Calculated properties

1. Ni7Si8 (P2/m): DFT-r2SCAN average imaginary part of the interband relative permittivity (800–2500 nm) 31
2. half-Heusler MgPtSb (F4̄3m, #216): DFT-r2SCAN average imaginary part of the interband relative permittivity (800–2500 nm) 9.5
3. ScMgAgSn (Pmmm): DFT-r2SCAN average imaginary part of the interband relative permittivity (800–2500 nm) 21
4. Eu3 N6 Ta2 (I4/mmm, #139): DFT-r2SCAN average imaginary part of the interband relative permittivity (800–2500 nm) 4.1
5. LaAu9In2 (R-3m): DFT-r2SCAN average imaginary part of the interband relative permittivity (800–2500 nm) 49
6. As2 Ba2 Sb1 (P4/mbm, #127): r2SCAN+rVV10 average imaginary part of the interband relative permittivity (800–2500 nm) 21
7. Ti2Pd2Au3 (C2/m): DFT-r2SCAN average imaginary part of the interband relative permittivity (800–2500 nm) 30
8. Co1 Ni2 Pt1 (I4̄m2, #119): DFT-r2SCAN average imaginary part of the interband relative permittivity (800–2500 nm) 44
9. Ag10 In2 Sr1 (Fmmm, #69): DFT-r2SCAN average imaginary part of the interband relative permittivity (800–2500 nm) 56
10. B2 Nb5 Zn1 (I4/mcm, #140): DFT-r2SCAN average imaginary part of the interband relative permittivity (800–2500 nm) 42
11. Y2RuPt3Si4 (P-4m2): DFT-r2SCAN average imaginary part of the interband relative permittivity (800–2500 nm) 28
12. SrPd9Al2 (I41/amd): DFT-r2SCAN average imaginary part of the interband relative permittivity (800–2500 nm) 26
13. Al1 Tc2 Zr3 (P4/mmm, #123): DFT-r2SCAN average imaginary part of the interband relative permittivity (800–2500 nm) 21
14. Ir2GeSi (P21/c): DFT-r2SCAN average imaginary part of the interband relative permittivity (800–2500 nm) 13
15. La2 Sr1 Te3 (Immm, #71): r2SCAN+rVV10 average imaginary part of the interband relative permittivity (800–2500 nm) 5.6
16. Au1 Bi1 Se3 Sr1 (P2₁/m, #11): r2SCAN+rVV10 average imaginary part of the interband relative permittivity (800–2500 nm) 5.6